Mo2Rh (space group I4/mmm) was studied in MACE-MPA-0 (machine-learned potential), where its unit cell volume equals 91.57 Å³ and its number of formula units Z equals 2. Within r²SCAN, Ga3Ba6O (space group Cmc2_1) is found to have a unit cell volume (40 atoms) of 1614 Å³. MoRu3Al2 (space group P4/mmm) was studied in r²SCAN+SOC, where its unit cell volume (Z = 1) equals 82.62 Å³ and its volume per atom equals 13.77 Å³. Within r²SCAN, Zr5O8Se2 (space group I-4m2) is found to have a unit cell volume of 378.6 Å³ and a number of formula units Z of 2.